DFT results

At the r2SCAN with HSE06 band edges level, Sb on Te's site in PtSnTe in Pca21 (in the growth that favours it most) shows a formation energy with Fermi level at valence band top (charge 0) of 0.58 eV and a formation energy with Fermi level at valence band top (charge -1) of 0.58 eV.

At the r2SCAN+rVV10 with HSE06 band edges level, interstitial Sb in SrZn2Sb2 in P-3m1 (in the growth that favours it most) (remark: further charges may be stable) shows a formation energy with Fermi level at valence band top (charge +1) of 2.87 eV, a formation energy with Fermi level at valence band top (charge 0) of 3.04 eV and a formation energy with Fermi level at valence band top (charge -1) of 3.19 eV.

According to r2SCAN+rVV10 with HSE06 band edges, Ta vacancy in Cu3TaTe4 in P-43m (in the growth that favours it most) has a formation energy with Fermi level at valence band top (charge -2) of 3.75 eV, a formation energy with Fermi level at valence band top (charge -3) of 5.71 eV and a formation energy with Fermi level at valence band top (charge -4) of 7.92 eV.

At the r2SCAN with HSE06 band edges level, Nb on the Zr site (Nb_{Zr}) in perovskite ZrCaS3 in Pnma (in the growth that favours it most) (remark: further charges may be stable) shows a formation energy with Fermi level at valence band top (charge +1) of -0.44 eV, a formation energy with Fermi level at valence band top (charge 0) of 1.00 eV, a formation energy with Fermi level at valence band top (charge -1) of 2.74 eV and a formation energy with Fermi level at valence band top (charge -2) of 4.76 eV.

According to r2SCAN with HSE06 band edges, Be vacancy in HgBeSe2 in Pna21 (in the growth that favours it most) has a formation energy with Fermi level at valence band top (charge -2) of 2.68 eV.

According to r2SCAN+rVV10 with HSE06 band edges, O on the Cl site (O_{Cl}) in ordered MgBr0.5Cl1.5 in R-3m (in the growth that favours it most) has a formation energy with Fermi level at valence band top (charge +1) of 1.50 eV, a formation energy with Fermi level at valence band top (charge 0) of 2.76 eV and a formation energy with Fermi level at valence band top (charge -1) of 4.77 eV.

According to r2SCAN with HSE06 band edges, Co on the Cd site (Co_{Cd}) in CdCN2 in R-3m (in equilibrium with the phases into which the crystal would decompose) has a formation energy with Fermi level at valence band top (charge -1) of 3.57 eV.

At the r2SCAN with HSE06 band edges level, an Al vacancy (V_{Al}) in delafossite AlCuO2 in R-3m (in the growth that favours it most) (remark: further charges may be stable) shows a formation energy with Fermi level at valence band top (charge -1) of 5.44 eV, a formation energy with Fermi level at valence band top (charge -2) of 5.99 eV and a formation energy with Fermi level at valence band top (charge -3) of 6.91 eV.

According to r2SCAN with HSE06 band edges, a Ba vacancy (V_{Ba}) in BaAu2P4 (barium gold phosphide) in Fddd (in the growth that favours it most) (remark: further charges may be stable) has a formation energy with Fermi level at valence band top (charge -2) of 1.75 eV.

At the r2SCAN+rVV10 with HSE06 band edges level, Li on the Zn site (Li_{Zn}) in ordered RbZnAs0.5P0.5 in P-6m2 (site 1c at 1/3 2/3 0, in the growth that favours it most) shows a formation energy with Fermi level at valence band top (charge 0) of 0.86 eV and a formation energy with Fermi level at valence band top (charge -1) of 0.91 eV.

According to r2SCAN with HSE06 band edges, an O vacancy (V_{O}) in monoclinic NbAlO4 in C2/m (site 4i at 0.14 0 0.03, in the growth that favours it most) has a formation energy with Fermi level at valence band top (charge +2) of -5.11 eV, a formation energy with Fermi level at valence band top (charge +1) of -1.24 eV, a formation energy with Fermi level at valence band top (charge 0) of 2.97 eV and a formation energy with Fermi level at valence band top (charge -1) of 7.56 eV.

At the r2SCAN with HSE06 band edges level, a Ge vacancy (V_{Ge}) in Sr7GeN6 in Pbcn (in equilibrium with the phases into which the crystal would decompose) shows a formation energy with Fermi level at valence band top (charge +4) of -0.33 eV, a formation energy with Fermi level at valence band top (charge +3) of 0.19 eV, a formation energy with Fermi level at valence band top (charge +2) of 1.63 eV, a formation energy with Fermi level at valence band top (charge +1) of 2.62 eV, a formation energy with Fermi level at valence band top (charge -1) of 5.92 eV and a formation energy with Fermi level at valence band top (charge -2) of 8.13 eV.